Simulation summary

Task: estimate the HSE06+BSE result for orthorhombic Sc₂TaVO₈ (Amm2, no. 38).
Answer: lowest direct exciton binding energy 1.379 eV, EX (lowest bright state) 3.689 eV and n_BSE(589 nm) 2.122

Q: What does r²SCAN shifted to the HSE06 gap+SOC give for rhombohedral Y₃BiO₆ (R3̄, no. 148)?
A: The refractive index n (λ → ∞) is 2.10, the ε_inf is 4.39, the RI at 589 nm is 2.17, the birefringence Δn at long wavelengths is 0.007, the Δn(589 nm) is 0.017 and the νd is 19.

Task: estimate the r²SCAN+SOC result for ZnMoN2 (P63/mmc) (remark: The undoped crystal's own electrons and holes change the coefficient by 10 μV/K or more up to 10¹⁹ per cm³ at 600 K and up to 10¹⁹ at 900 K, and the second set's often at heavier doping and lower temperature too. Those values, of which some even have their sign reversed, hang on the gap, and on giving electrons and holes the same relaxation time. r2SCAN usually makes a gap too narrow. HSE06 gives these bands a gap of 0.98 eV).
Answer: conductivity-to-relaxation-time ratio (undoped, a direction, 300 K) 0.00029 ×10¹⁸ per Ω m s, conductivity-to-relaxation-time ratio (undoped, a direction, 600 K) 0.078 ×10¹⁸ per Ω m s, conductivity-to-relaxation-time ratio (undoped, a direction, 900 K) 0.64 ×10¹⁸ per Ω m s, intrinsic σ/τ along c at 300 K 0.00033 ×10¹⁸ per Ω m s, intrinsic σ/τ along c at 600 K 0.088 ×10¹⁸ per Ω m s and intrinsic σ/τ along c at 900 K 0.73 ×10¹⁸ per Ω m s

Q: What does r²SCAN+U give for orthorhombic CuNiPdO₄ (Imma, no. 74)?
A: The local magnetic moment on Cu is -0.44 Bohr magnetons and the local magnetic moment on Ni is 1.51 Bohr magnetons.

Q: What does MACE-MPA-0 (machine-learned potential) give for hexagonal NbCuAl (P6₃/mmc, no. 194)?
A: The C44 is 72.53 GPa, the Poisson's ratio (Voigt–Reuss–Hill average) is 0.318, the polycrystalline longitudinal sound velocity is 5.861 km/s, the transverse wave speed cT in a polycrystalline solid is 3.026 km/s and the θD from the mean sound velocity is 409.5 K.

Q: What does r²SCAN+rVV10 give for Pmmn RuB2(110) on I-42d CuGaSe2(110) (remark: this method failed a lab check: work of separation)?
A: The work of separation is 1.48 J m⁻².

Task: estimate the r²SCAN result for monoclinic BiSb₂O₆ (C2/c, no. 15).
Answer: incompressibility 101 GPa

Q: What does r²SCAN give for tetragonal HfZrCu (P4/mmm, no. 123)?
A: The real dielectric function ε1(633 nm) is -0.64 and the ε″(633 nm) is 21.

Task: estimate the PET-MAD-S 1.6 (machine-learned potential) result for trigonal ZrTa₂SiC₄ (P3m1, no. 156).
Answer: lowest zone-center optical phonon frequency (negative if imaginary) 74.16 cm^-1

Task: estimate the r²SCAN result for orthorhombic Ho(SeO₃)Cl (Pnma, no. 62).
Answer: dNN(Se–O) 1.67 Å, dNN(Ho–O) 2.19 Å and dNN(Ho–Cl) 2.71 Å

Q: What does r²SCAN+rVV10 give for monoclinic GeNb₂Se₄ (P2₁/c, no. 14)?
A: The enthalpy of formation is -0.84 eV/atom.

Q: What does MACE-MPA-0 (machine-learned potential) give for orthorhombic Sc₄In₃Ge (Pmm2, no. 25)?
A: The lowest zone-center optical phonon frequency (negative if imaginary) is 39.27 cm^-1.